At the DFT-r2SCAN level, B2BiO6Sc (R-3, No. 148) shows a density of 5.41 g/cc, a formation energy ΔE_cp relative to the most competing phases of -4 meV per atom and a cohesive energy of 6.21 eV/atom.
According to DFT-r2SCAN, PbPd2Y2 (P4/mbm, No. 127) has a density of 8.85 g/cc, a formation energy ΔE_cp relative to the most competing phases of -36 meV per atom, a cohesive energy of 4.75 eV/atom and a D(E_F) of 0.51 per eV per atom.
According to DFT-r2SCAN, Pd3Te2Tl2 (R-3m, No. 166) has a density of 9.94 g/cc, a formation energy ΔE_cp relative to the most competing phases of 28 meV per atom, a cohesive energy of 3.33 eV/atom and a D(E_F) of 0.40 per eV per atom.
According to DFT-r2SCAN, Al4Ni4Si (P-4c2, No. 116) (treated as non-magnetic) has a density of 5.11 g/cc, a cohesive energy of 4.52 eV/atom and a D(E_F) of 0.252 per eV per atom.
According to DFT-r2SCAN, Ru2Th (Fd-3m, No. 227) has a density of 12.94 g/cc, a formation energy ΔE_cp relative to the most competing phases of 60 meV per atom and a cohesive energy of 6.48 eV/atom.
According to DFT-r2SCAN, Be2Ni3Zn (Cmmm, No. 65) has a density of 7.36 g/cc, a formation energy ΔE_cp relative to the most competing phases of 76 meV per atom, a cohesive energy of 4.16 eV/atom and a D(E_F) of 0.48 per eV per atom.
In experiments on AgVO3 (orthorhombic), the density is 5200 kg/m³, or 5.2 g/cm³. At the DFT-PBE level, AgVO3 (C2/c) shows a density of 4.27 g/cc, a formation energy ΔE_cp relative to the most competing phases of -23 meV per atom and a cohesive energy of 5.15 eV/atom.
According to r²SCAN+rVV10, CrF6Hg3S2 (P-3m1, No. 164) has a density of 6.46 g/cc, a formation energy ΔE_cp relative to the most competing phases of 72 meV per atom and a cohesive energy of 3.15 eV/atom.
At the DFT-PBEsol level, Pb2STe (P4/mmm, No. 123) shows a density of 8.020 g/cc, a mean nearest-neighbor separation of 3.095 Å, an average distance between Te and its 6 nearest neighbours of 3.097 Å and an average distance between S and its 6 nearest neighbours of 3.097 Å.
According to DFT-r2SCAN, CLi3N5 (P-1, No. 2) has a density of 1.74 g/cc, a formation energy ΔE_cp relative to the most competing phases of 58 meV per atom and a cohesive energy of 4.49 eV/atom.
At the DFT-r2SCAN level, Al3Hf5Ni5Sb2 (C2, No. 5) shows a density of 9.41 g/cc, a formation energy ΔE_cp relative to the most competing phases of 52 meV per atom, a cohesive energy of 5.38 eV/atom and a D(E_F) of 0.85 per eV per atom.
According to DFT-r2SCAN, AgCsO6Ta2 (R3m, No. 160) has a density of 8.68 g/cc and a cohesive energy of 6.05 eV/atom.
At the DFT-r2SCAN level, F2O3ScTa (Pc, No. 7) shows a density of 5.69 g/cc, a formation energy ΔE_cp relative to the most competing phases of 43 meV per atom and a cohesive energy of 6.78 eV/atom.
According to DFT-r2SCAN, Ga2InOs (Pmn21, No. 31) has a density of 9.48 g/cc, a formation energy ΔE_cp relative to the most competing phases of 16 meV per atom and a cohesive energy of 4.26 eV/atom.
According to DFT-r2SCAN, H2O4SiSr (I-42d, No. 122) has a density of 3.55 g/cc, a formation energy ΔE_cp relative to the most competing phases of 16 meV per atom and a cohesive energy of 5.24 eV/atom.
At the DFT-r2SCAN level, AuNa4Tl (Fmmm, No. 69) shows a density of 5.19 g/cc, a formation energy ΔE_cp relative to the most competing phases of 1 meV per atom, a cohesive energy of 1.85 eV/atom and a D(E_F) of 0.30 per eV per atom.